DFT results

simple cubic phosphorus
functional: r2SCAN+rVV10
bulk modulus: 122 GPa
lab value: bulk modulus 70.7 GPa (6-coordinate, high-pressure phase)

Zn3MnCr8Se16 (R3m)
functional: DFT-r2SCAN
bulk modulus: 78 GPa

MgZr4Co2In4 (P2/m)
functional: DFT-r2SCAN
bulk modulus: 90 GPa

AuBiTe (P213)
functional: DFT-PBEsol
bulk modulus: 72 GPa

Ba2CuGa3Ge4 (P-4m2)
functional: DFT-r2SCAN
bulk modulus: 60 GPa

La6In2C (Fm-3m)
functional: DFT-r2SCAN
bulk modulus: 41 GPa

MoZn5 (Cmmm)
functional: DFT-r2SCAN
bulk modulus: 130 GPa

HfNiAs2 (P4/nmm)
functional: DFT-r2SCAN
bulk modulus: 145 GPa

ScTiV2 (Fm-3m)
functional: DFT-PBEsol
bulk modulus: 105 GPa

magnesium tellurite (P-31c)
functional: r2SCAN+rVV10
bulk modulus: 40 GPa

Ti2CuGa (P4/mmm)
functional: DFT-r2SCAN
bulk modulus: 130 GPa

TiMoP (P-62m)
functional: DFT-r2SCAN
bulk modulus: 219 GPa